Computed values

When ZnInPS (space group R3m) is calculated with r²SCAN, the largest electro-optic tensor element rij is 3.15 pm/V, the maximum n³r is 59.6 pm/V and the largest n³r divided by the dielectric constant along the field is 5.79 pm/V. We ran r²SCAN on YNbPt₂Sn₂ (space group Pmn2₁) and found that its largest electro-optic tensor element rij is 0.48 pm/V, its maximum n³r is 37.4 pm/V and its largest n³r divided by the dielectric constant along the field is 1.68 pm/V. We ran r²SCAN on Na2TiF6 (space group P321) and found that its largest electro-optic tensor element rij is 0.27 pm/V, its maximum n³r is 0.80 pm/V and its largest n³r divided by the dielectric constant along the field is 0.14 pm/V. When α-quartz-type gallium orthoarsenate is calculated with r²SCAN, the largest electro-optic tensor element rij is 1.02 pm/V, the maximum n³r is 5.01 pm/V and the largest n³r divided by the dielectric constant along the field is 0.83 pm/V. We ran r²SCAN on AlPO₄ (aluminium phosphate) (space group C2) and found that its largest electro-optic tensor element rij is 0.16 pm/V, its maximum n³r is 0.46 pm/V and its largest n³r divided by the dielectric constant along the field is 0.13 pm/V. When In2Te3 (space group Cc) is calculated with r2SCAN and r2SCAN+rVV10, the largest electro-optic tensor element rij is 21.5 pm/V, the maximum n³r is 599 pm/V and the largest n³r divided by the dielectric constant along the field is 38.5 pm/V. When SrAg₂F₈ (space group I422) is calculated with r²SCAN, the largest electro-optic tensor element rij is 0.85 pm/V, the maximum n³r is 3.54 pm/V and the largest n³r divided by the dielectric constant along the field is 0.73 pm/V. We ran r²SCAN on Zr₂(AsO₄)₂(SO₄) (space group Cc) and found that its largest electro-optic tensor element rij is 1.35 pm/V, its maximum n³r is 6.63 pm/V and its largest n³r divided by the dielectric constant along the field is 0.74 pm/V. We ran r²SCAN on ullmannite-type IrSbS and found that its largest electro-optic tensor element rij is 0.46 pm/V, its maximum n³r is 25.7 pm/V, its largest n³r divided by the dielectric constant along the field is 1.37 pm/V and its refractive index n is 3.813.